Computed values

Calculations on LiCuThSe₃ (Cmcm) with r²SCAN yield a lithium electric field gradient (Vzz) of -0.044 ×10²¹ V/m², an asymmetry parameter of the electric field gradient at Li of 0.85, a magnitude of CQ(Li) of 0.042 MHz, a highest nuclear quadrupole resonance frequency of lithium of 0.024 MHz, a copper electric field gradient (Vzz) of 0.36 ×10²¹ V/m² and an asymmetry parameter of the electric field gradient at Cu of 0.51.
Calculations on O on As's site in BaGa2As2 (P21/c) (site 4e at 0.29 0.11 0.97) with r2SCAN+rVV10 with HSE06 band edges yield a trap level Et − Ev (-1/-2) of 1.48 eV, a trap depth Ec − Et (-1/-2) of 0.25 eV, a trap level Et − Ev (-2/-3) of 1.49 eV and a trap depth Ec − Et (-2/-3) of 0.24 eV.
Calculations on Li₄RaAs₂ (R-3m) with r2SCAN+SOC yield a spin splitting ΔEVB of 0.00 meV, a valence-band spin-splitting coefficient α of 0.00 eV Å, a CB spin splitting of 0.00 meV and a CB spin-splitting coefficient α of 0.00 eV Å.
Calculations on a neutral rhodium-site vacancy in Ca₂Rh (I4/mcm) (cell size N_atoms = 24) with N12 yield an average DOS within approximately ±0.4 eV of the Fermi level of 0.604 states/eV per atom.
Calculations on C₈H₁₂O₅ (P-1) with HSE06 yield a calculated bandgap energy of 4.43 eV.
With PET-OMat-S (machine-learned potential), we obtain for CuHg₂GaSe₃S (Cm) an E_f of -0.32 eV atom⁻¹.
With r²SCAN, we obtain for Y₁₁Ir₄Zn₉ (Cmmm) a free-carrier plasma frequency of 2.61 eV, an RMS Fermi velocity of 3.27 ×10⁵ m/s, a ρλ of 26.2 ×10⁻¹⁶ Ω m², a minimum plasma energy ħω_p of 1.54 eV, a largest intraband plasma frequency of 3.86 eV and a resistivity × MFP along the best axis of 13.4 ×10⁻¹⁶ Ω m².
With GGA-PBEsol, we obtain for LiCaRuGa₃ (R3m) (-0.75% equibiaxial strain in (0001)) an average DOS within approximately ±0.2 eV of the Fermi level of 0.608 states/eV per atom, a strain energy of 0.879 meV atom⁻¹ and an average in-plane stress (σxx + σyy)/2 (tensile > 0) of -1.128 GPa.
Calculations on Lu2Y (P6/mmm) with r²SCAN yield a √⟨v_F²⟩ of 1.98 10⁵ m/s, a plasma frequency for light polarized along a of 1.69 eV, an ωp,b of 1.69 eV and a plasma energy along the c direction of 2.09 eV.
With LDA, we obtain for SrAg₂PtGe (I4mm) a volume per atom of 20.0 A^3/atom.
With r2SCAN+U, we obtain for Fr₂NaFeF₆ (Fm-3m) a Weiss constant θ of -2.5 K.
With GGA-PBEsol, we obtain for Al₂NP (R3m) (-1.5% equibiaxial strain in (0001)) a minimum optical phonon frequency ω_min at the Γ point (imaginary modes negative) of 146.7 cm⁻¹.